DFT results

r2SCAN meta-GGA run on ScPt2Au (I4/mmm) finished: Sc 3d electron count per atom (filled states) = 1.8, scandium 3d band centre (filled states only, Fermi level at zero) = -2.93 eV, Pt 5d electron count per atom (filled states) = 9.1, platinum 5d band centre (filled states only, Fermi level at zero) = -3.01 eV, Au 5d electron count per atom (filled states) = 9.6, gold 5d band centre (filled states only, Fermi level at zero) = -4.83 eV
HSE06 hybrid DFT run on Ca4VF10 (C2/m) finished: maximum absolute site-projected moment within V spheres = 2.36 Bohr magnetons
r2SCAN meta-GGA run on Nb2CAs MAX phase finished: temperature coefficient of resistivity at 300 K = 0.41 % per K, 77 K resistivity = 1.8 micro-ohm cm, 8 nm wire resistivity at 300 K along the best of three axes = 26 micro-ohm cm, current-weighted electron mean free path at 300 K = 7.3 nm, Drude relaxation time at 300 K = 10 fs, Wiedemann–Franz electronic thermal conductivity at 300 K = 41 W/mK
PET-OMat-S (machine-learned potential) run on VPd5 (Cmmm) finished: atomic volume = 15 Å^3/atom
r2SCAN meta-GGA run on ZrTiSnO6 (P4_2nm) finished: elastic shear modulus = 103 GPa, E = 266 GPa, Poisson's ratio = 0.30, ρ = 5.54 g cm⁻³, bulk modulus = 213 GPa, Ranganathan–Ostoja-Starzewski anisotropy index = 1.5
r2SCAN meta-GGA run on Y3NiIn5 (P-62m) finished: shortest Ni–In bond length = 2.81 Å, In–In nearest-neighbor distance = 2.91 Å, shortest Y–Ni bond length = 2.91 Å
DFT (PBEsol) run on Fe3Ni4Si (I4/mmm) finished: minimum optical phonon frequency ω_min at the Γ point (imaginary modes negative) = 142.8 cm⁻¹
r2SCAN+rVV10 run on GeS (P2_1/m) finished: √⟨u_b²⟩ of Ge at 298 K = 0.100 Å, root mean square atomic displacement (Ge, ∥ c, 298 K) = 0.137 Å, √⟨u_b²⟩ of S at 298 K = 0.101 Å
r2SCAN meta-GGA run on MgAgAu2 (I-4m2) finished: average interband ε₂ between 800 and 2500 nm = 19
r2SCAN meta-GGA run on Sc2TiS4 (C2/m) finished: electron band mass = 1.60 mₑ
r2SCAN meta-GGA run on Rh2Sn/GaN(10-10) metal-semiconductor junction finished: interfacial energy γ = 1.54 J m⁻²
r2SCAN with spin–orbit coupling run on 6H-Ba4Ta2O9 (P6_3/m), holes (remark: The holes are so heavy that they may hop rather than move in bands, which the calculation assumes) finished: Seebeck coefficient S at T = 600 K and doping concentration 1e+18 cm⁻³ = 804 μV K⁻¹, Seebeck coefficient S at T = 600 K and doping concentration 1e+19 cm⁻³ = 606 μV K⁻¹, Seebeck coefficient S at T = 600 K and doping concentration 1e+20 cm⁻³ = 407 μV K⁻¹, Seebeck coefficient S at T = 600 K and doping concentration 1e+21 cm⁻³ = 208 μV K⁻¹
r2SCAN with HSE06 band edges run on In(SeO3)(OH) (P-1), fluorine at the oxygen position, Wyckoff position 2i (0.35, 0.88, 0.31), at the chemical potential limit that most favours the defect (remark: further charges may be stable) finished: formation energy with the Fermi level at midgap = 0.68 eV
r2SCAN meta-GGA run on Zr3AlC (Cmcm) (remark: without LO-TO splitting) finished: highest optical phonon frequency at Γ = 546 cm⁻¹
r2SCAN meta-GGA run on ordered Ba1.5Sr1.5Ag2 (Amm2) finished: elastic shear modulus = 10.3 GPa, E = 26.7 GPa, Poisson's ratio = 0.30, ρ = 4.89 g cm⁻³, bulk modulus = 21.7 GPa, Ranganathan–Ostoja-Starzewski anisotropy index = 0.46
DFT-LDA run on RhNi7 (Fm-3m) finished: magnetization M = 0.6 μB/atom